With r2SCAN+rVV10 with HSE06 band edges, we obtain for monolayer SnSe on Ca2N (remark: the sheet didn't stay whole; this method failed a lab check: a barrier's change between two contacts, against spectra) an electron barrier of 0.636 eV and a hole barrier of 0.909 eV.

Calculations on a HfSi₂/Ge(001) Schottky contact with r2SCAN with HSE06 band edges yield an electron barrier of 0.460 eV and a hole barrier of 0.192 eV.

With r2SCAN with HSE06 band edges, we obtain for a Cu/InAs(110) Schottky contact (remark: this method failed a lab check: a barrier's change between two contacts on one III–V crystal; this method failed a lab check: a barrier's change between two nitrides or other such compounds on Si or Ge) an electron barrier of -0.485 eV and a hole barrier of 0.735 eV. In experiments on Cu on InAs, the Schottky barrier for holes is 0.38 eV ((110) face, 80 K, p-type, atomically clean or etched surface).

Calculations on an Ir/6H-SiC(0001̄) Schottky contact with r2SCAN with HSE06 band edges (remark: this method failed its lab check) yield an electron barrier of 0.78 eV and a hole barrier of 2.13 eV. As measured, Ir on SiC (4H) has a Schottky barrier for electrons of 1.46 eV (298 K, as-deposited contact, zero-bias apparent barrier, I-V).

Calculations on VSi2 on AlAs(001) with r2SCAN with HSE06 band edges (remark: this method failed a lab check: a barrier's change between two contacts on one III–V crystal; this method failed a lab check: a barrier's change between two nitrides or other such compounds on Si or Ge) yield an electron barrier of 1.13 eV and a hole barrier of 0.861 eV.

With r2SCAN+rVV10 with HSE06 band edges, we obtain for I41/amd Sn(110) on Pmn21 Cu2MgSiS4(010) (remark: this method failed a lab check: a barrier's change between two metals on one substrate) an electron barrier of 1.74 eV and a hole barrier of 1.37 eV.

With r2SCAN+rVV10 with HSE06 band edges, we obtain for TiSi(001) on a RbN₃(100) substrate (remark: this method failed a lab check: a barrier's change between two metals on one substrate) an electron barrier of 2.11 eV and a hole barrier of 3.45 eV.

With r2SCAN+rVV10 with HSE06 band edges, we obtain for Nb(110) on top of ZrO₂(110) (polar orthorhombic hafnia structure) an electron barrier of 1.48 eV.

With r2SCAN+rVV10 with HSE06 band edges, we obtain for NiSi(011) on an InSb(100) substrate (remark: this method failed a lab check: a barrier's change between two metals on one substrate) an electron barrier of -0.06 eV.

Calculations on Pm-3m NdCd(100) on Fm-3m CdF2(111), fit 3 with r2SCAN+rVV10 with HSE06 band edges (remark: this method failed a lab check: a barrier's change between two metals on one substrate; 4f levels left out) yield an electron barrier of 0.140 eV and a hole barrier of 5.08 eV.

Calculations on a Ti₃Ga/O-terminated diamond(111) Schottky contact with r2SCAN with HSE06 band edges (remark: this method failed its lab check) yield an electron barrier of 3.07 eV and a hole barrier of 2.22 eV.

With r2SCAN with HSE06 band edges, we obtain for HfMo2 on AlN(000-1) (remark: this method failed its lab check) an electron barrier of 1.32 eV and a hole barrier of 4.29 eV.

Calculations on monolayer MoSSe (S side down) on Mo(100) with r2SCAN+rVV10 with HSE06 band edges (remark: the sheet didn't stay whole; this method failed a lab check: a barrier's change between two contacts, against spectra) yield an electron barrier of 0.724 eV and a hole barrier of 1.22 eV.

Calculations on an Au₅Sn/Ge(110) Schottky contact with r2SCAN with HSE06 band edges (remark: this method failed its lab check) yield an electron barrier of 0.67 eV and a hole barrier of -0.02 eV.

Calculations on a Cu/CdSe(0001̄) Schottky contact with r2SCAN with HSE06 band edges (remark: this method failed a lab check: a barrier's change between two contacts on one III–V crystal; this method failed a lab check: a barrier's change between two nitrides or other such compounds on Si or Ge) yield an electron barrier of -0.15 eV and a hole barrier of 1.56 eV. Measurements on Cu on CdSe find a Schottky barrier for electrons of 0.33 eV (300 K, n-type).

With r2SCAN+rVV10 with HSE06 band edges, we obtain for Cr₂AlC(0001) on a Ba₂ZnSb₂(010) substrate (remark: this method failed a lab check: a barrier's change between two metals on one substrate) an electron barrier of 0.08 eV and a hole barrier of 0.53 eV.

With r2SCAN+rVV10 with HSE06 band edges, we obtain for the single-layer WSSe (S side down)/Co(101̄0) interface (remark: this method failed a lab check: a barrier's change between two contacts, against spectra) an electron barrier of 0.546 eV and a hole barrier of 1.384 eV.

Calculations on Cu(111) on top of B₂O₃(011̄1) (trigonal boria structure) with r2SCAN+rVV10 with HSE06 band edges yield an electron barrier of 3.01 eV.

With r2SCAN with HSE06 band edges, we obtain for Ta on N-terminated diamond(110) (remark: this method failed its lab check) an electron barrier of 2.58 eV and a hole barrier of 2.71 eV.

Calculations on Mg(0001) on a TmOI(001) substrate with r2SCAN+rVV10 with HSE06 band edges (remark: this method failed a lab check: a barrier's change between two metals on one substrate; 4f levels left out) yield an electron barrier of 1.06 eV and a hole barrier of 2.96 eV.

With r2SCAN+rVV10 with HSE06 band edges, we obtain for the single-layer PtSe₂/Sb(011̄2) interface (remark: this method failed a lab check: a barrier's change between two contacts, against spectra) an electron barrier of 0.626 eV and a hole barrier of 1.116 eV.

With r2SCAN with HSE06 band edges, we obtain for an YH₂/SiGe(110) Schottky contact (remark: this method failed its lab check) an electron barrier of 0.55 eV and a hole barrier of 0.49 eV.

With r2SCAN with HSE06 band edges, we obtain for ZrSi on Si(001), with segregated Ge (remark: this method failed its lab check) an electron barrier of 0.44 eV and a hole barrier of 0.68 eV.

Calculations on hexagonal Co(0001) on a TlInS₂(0001) substrate with r2SCAN+rVV10 with HSE06 band edges (remark: this method failed a lab check: a barrier's change between two metals on one substrate) yield an electron barrier of 0.0128 eV and a hole barrier of 0.771 eV.